First-principles data

r2SCANh gives PaLaS$_{4}$ (R-3m) a static k value of 19. PBEsol gives Au$_{2}$La$_{3}$As$_{4}$ (C2/m) an electronic DOS in a window of about ±0.2 eV centered on the Fermi energy of 0.331 states/eV per atom, a Hill shear modulus of 29.58 GPa, a VRH-averaged elastic modulus E of 78.73 GPa, a Poisson's ratio (Voigt–Reuss–Hill average) of 0.331, a polycrystalline longitudinal sound velocity of 3.693 km s⁻¹ and a polycrystalline shear wave velocity of 1.857 km s⁻¹.